First-principles data

With r²SCAN+rVV10, we obtain for Li2Sn2S3 (space group No. 12) a volume of the conventional unit cell (14 atoms) of 298.2 Å³. Calculations on Cr5Si3 (space group No. 140) with AM05 yield a unit cell volume of 364.5 Å³ and a number of atoms in the cell of 32. With r²SCAN+rVV10, we obtain for Y6SbS4 (space group No. 63) a unit-cell volume of 1017 Å³, a number of atoms in the cell of 44 and a volume per atom of 23.11 Å³. Calculations on Ti4Sb3 (space group No. 220) with GGA-PBE yield a cell volume V (Z = 4) of 554.4 Å³ and a volume per atom of 19.80 Å³. With r2SCAN meta-GGA, we obtain for Co2ZnGe (space group No. 123) a unit cell volume (Z = 1) of 45.92 Å³. With r2SCAN meta-GGA, we obtain for CrAgIn8 (space group No. 63) a cell volume V (Z = 8) of 1926 Å³. Calculations on SnSi3O8 (space group No. 12) with GGA-PBEsol yield a unit cell volume of 211.9 Å³ and a number of formula units Z of 2. With GGA-PBEsol, we obtain for diamond-cubic Ge (space group Fd-3m) a volume of the unit cell of 182.6 Å³ and a number of atoms in the cell of 8. With r²SCANh, we obtain for Ti2CS (space group P63/mmc) a cell volume of 98.80 Å³ and a number of atoms in the cell of 8. Calculations on Mg5PdCu4 (space group No. 123) with r2SCAN meta-GGA yield a unit-cell volume (10 atoms) of 153.1 Å³ and a volume per atom of 15.31 Å³. With GGA-PBEsol, we obtain for ZrAg2In (space group No. 99) a volume of the conventional unit cell (Z = 1) of 76.10 Å³. With r2SCAN meta-GGA, we obtain for CsCaRh4As4 (space group No. 123) a volume of the conventional unit cell (Z = 1) of 213.2 Å³. Calculations on Ba2BiNbO6 (space group No. 123) with revPBE yield a unit cell volume (Z = 1) of 167.2 Å³ and a volume per atom of 16.72 Å³. Calculations on Bi3SbTe3 (space group No. 160) with r²SCAN+D3 yield a cell volume V (hexagonal axes) of 713.8 Å³ and a number of formula units Z of 3. Calculations on Sr24V15O60(PO4) (space group No. 160) with r2SCAN meta-GGA yield a unit cell volume (hexagonal axes) of 4362 Å³ and a number of atoms in the cell of 312. Calculations on TiO2 (anatase) with PET-OMat-S (machine-learned potential) yield a unit cell volume (12 atoms) of 140.7 Å³.